Simulation summary

[vdW-DF-cx] Mo2HfCN2 (No. 156): conventional cell volume (6 atoms) = 64.19 Å³
[DFT-PBEsol] HfIrCoAl (No. 216): conventional cell volume = 232.4 Å³, number of atoms in the cell = 16
[DFT-PBEsol] Sc2AlGaO6 (Cm): conventional cell volume = 229.8 Å³, number of formula units Z = 2
[DFT (r2SCAN)] Sc4BSe3 (No. 65): conventional cell volume (16 atoms) = 306.5 Å³, volume per atom = 19.16 Å³
[DFT-PBE] SrYSn6 (No. 123): conventional cell volume = 220.4 Å³, number of atoms in the cell = 8, volume per atom = 27.55 Å³
[DFT (r2SCAN)] UReB4 (No. 65): conventional cell volume = 244.2 Å³, number of formula units Z = 4, volume per atom = 10.17 Å³
[HISS+SOC] IrRuCu2Al4 (P3m1): conventional cell volume = 114.7 Å³, number of atoms in the cell = 8, volume per atom = 14.34 Å³
[DFT-PBEsol] Mg2Zn3SSe4 (No. 160): conventional cell volume (hexagonal axes) = 693.2 Å³, number of formula units Z = 3
[DFT-PBEsol] KZnSb (No. 194): conventional cell volume (Z = 2) = 183.2 Å³
[DFT-PBEsol] CdHBr (P1): conventional cell volume = 162.0 Å³, number of atoms in the cell = 6, volume per atom = 27.00 Å³
[rev-vdW-DF2] ZrNiSn (No. 63): conventional cell volume = 225.4 Å³, number of formula units Z = 4
[OFR2] SrIrIn2 (No. 63): conventional cell volume (16 atoms) = 378.5 Å³
[DFT (r2SCAN)] AlOF (No. 62): conventional cell volume (12 atoms) = 120.8 Å³
[AM05] HfNi4S4 (No. 121): conventional cell volume = 288.9 Å³, number of formula units Z = 2, volume per atom = 16.05 Å³
[DFT-PBE] La2Te3 (R-3m): conventional cell volume (hexagonal axes, 15 atoms) = 639.5 Å³
[r2SCAN+rVV10] Na3Fe3Te2O12 garnet: conventional cell volume (160 atoms) = 1944 Å³
[DFT (r2SCAN)] ZnSc4As4S (No. 160): conventional cell volume (hexagonal axes, Z = 3) = 799.9 Å³
[DFT-PBEsol] rhombohedral BaTiO3: conventional cell volume (hexagonal axes, Z = 3) = 190.4 Å³
[DFT (r2SCAN)] Sc4Ru7Si6 (Im-3m): conventional cell volume = 510.0 Å³, number of formula units Z = 2
[DFT-PBEsol] HfZr2N (No. 36): conventional cell volume (16 atoms) = 277.6 Å³
[MACE-MPA-0 (machine-learned potential)] GaAl3N4 (R-3m): conventional cell volume (hexagonal axes, 24 atoms) = 208.3 Å³
[r2SCAN+U] Cr4Ge2O9 (No. 12): conventional cell volume = 351.6 Å³, number of formula units Z = 2
[DFT-PBE] MoSiC2 (No. 160): conventional cell volume (hexagonal axes) = 140.4 Å³, number of formula units Z = 3
[optB88-vdW] 1T-VSe2: conventional cell volume (Z = 1) = 61.26 Å³